First-principles data

ZnMoN2 (space group P63mc) by r²SCAN → work of adhesion at the interface with Cu(111) calculated with the r2SCAN functional 1.66 J/m², r2SCAN interface energy with Cu(111) 2.46 J/m², wetting ratio Wad/2γ with Cu(111) (r²SCAN) 0.53
HfTi3 (space group P63/mmc), partner: Cu(111), face: (0 0 1) by r²SCAN → work of adhesion at the interface with Cu(111) calculated with the r2SCAN functional 3.45 J/m²